First-principles data

[r2SCAN] In6NP2As3 (P3m1), +1% biaxial strain parallel to (0001): lowest optical phonon frequency at Γ (imaginary shown as negative) = 29.57 cm^-1
[r2SCAN+rVV10] Y8ZnTe4Se3 (R-3m): reflectivity for light of wavelength 450 nm = 23 %, reflectivity for light of wavelength 550 nm = 27 %, reflectivity for light of wavelength 633 nm = 35 %, reflectivity for light of wavelength 650 nm = 37 %
[r2SCAN] Mg2Ni2Al (Immm): occupation n_3d per Ni atom = 9.0, centre of gravity of the occupied Ni 3d states with respect to the Fermi energy = -1.89 eV, occupation n_3p per Al atom = 2.9, centre of gravity of the occupied Al 3p states with respect to the Fermi energy = -3.37 eV
[r2SCAN] Ca2Ag4Ga3Al (P-4m2): average volume per atom = 20 Å³/atom
[HSE06] C4H2CsN3O4 (P21/c): theoretical Eg = 5.0 eV
[r2SCAN] HfCo4Zn (F-43m): Fermi-level density of states g(EF) in the presence of SOC = 1.07 per eV per atom, cohesive energy Ec including the spin-orbit interaction = 4.51 eV per atom
[r2SCAN] half-Heusler TiRhSb: static k value = 26
[r2SCAN] ScTaFe2 (P4/mmm): Fermi-level density of states g(EF) in the presence of SOC = 0.30 per eV per atom, cohesive energy Ec including the spin-orbit interaction = 5.21 eV per atom
[HSE06] Cd2Hg2ZnSe5 (I-4m2), +2% uniaxial strain parallel to [001]: theoretical lowest direct band-gap energy E_dir = 0.740 eV, elastic strain energy = 1.036 meV atom⁻¹, uniaxial normal stress (compression negative) = 0.632 GPa
[r2SCAN+rVV10] Pm-3m SmRh(110) on F-43m AlSb(110) (remark: this method failed a lab check: work of separation): work per unit area to separate the interface into two free surfaces = 2.08 J/m²
[r2SCAN+rVV10] Cs2KSn2Br7 (I4/mmm): valence-band hole effective mass within the ab plane = 0.11 m_0
[r2SCAN+rVV10] ZnN4H8Cl2 (C2/m): distance to the convex hull = 150 meV atom⁻¹, cohesive energy (E_coh) = 3.30 eV per atom, volumetric mass density = 2.42 g/cm^3
[r2SCAN+U] Ba2PuTcO6 (Fm-3m): Vzz at the Ba nucleus = 0.42 ×10²¹ V/m², EFG asymmetry parameter η at the Ba site = 0.62, abs(CQ) for Ba = 2.37 MHz, highest Ba NQR frequency = 1.26 MHz, Vzz at the Tc nucleus = -1.27 ×10²¹ V/m², EFG asymmetry parameter η at the Tc site = 0.48
[r2SCAN] Mg7Al22O40 (Cm), neutral Mg vacancy, site 2a at 0.41 0 0.21, Mg-rich: formation energy before relaxation = 9.77 eV, net moment change = 0.0 Bohr magnetons
[r2SCAN with HSE06 band edges] Tb3ONSe2 (C2/m), Se vacancy, site 4i at 0.37 0 0.53 (remark: further charges may be stable): PL FWHM (300 K, hole capture, initial charge +1) = 0.44 eV
[r2SCAN] Co5RhS8 (F-43m): saturation magnetization = 0.001 T